Calculated properties

[MACE-MPA-0 (machine-learned potential)] HfGe2SiO8 (space group Pm, No. 6): conventional cell volume (Z = 1) = 119.4 Å³
[DFT-PBE] TaTiO4 (space group I-4m2, No. 119): conventional cell volume (Z = 2) = 152.7 Å³
[r2SCAN+rVV10] NbSeI3 (space group P2/c, No. 13): conventional cell volume (20 atoms) = 688.4 Å³
[DFT-PBEsol] In2AsPS6 (space group Pmmm, No. 47): conventional cell volume (20 atoms) = 464.4 Å³, volume per atom = 23.22 Å³